Simulation summary

Calculations on SnScAgS3 (space group Pnma) with DFT-r2SCAN yield a volume of the conventional unit cell of 536.2 Å³ and a number of formula units Z of 4.
With DFT-PBEsol, we obtain for BaPt4Cd (space group F-43m) a unit cell volume of 456.7 Å³ and a number of atoms in the cell of 24.
Calculations on Sr2C3 (space group C2/m) with DFT-r2SCAN yield a volume of the unit cell of 173.9 Å³, a number of atoms in the cell of 10 and a volume per atom of 17.39 Å³.
With DFT-HSE06, we obtain for hexagonal vanadium disilicide a volume of the conventional unit cell of 111.5 Å³ and a number of formula units Z of 3.
Calculations on ZrTi3PdAu (space group I4/mmm) with DFT-PBEsol yield a cell volume V (Z = 4) of 409.0 Å³.
Calculations on Zn4W3Hf3 (space group Amm2) with PET-OMAD-S (machine-learned potential) yield a conventional cell volume of 323.1 Å³ and a number of formula units Z of 2.
Calculations on Ru2Pt3 (space group R-3m) with DFT-r2SCAN yield a unit cell volume (hexagonal axes) of 219.1 Å³ and a number of formula units Z of 3.
Calculations on Z-phase CrNbN with MACE-MPA-0 (machine-learned potential) yield a cell volume V of 67.97 Å³, a number of formula units Z of 2 and a volume per atom of 11.33 Å³.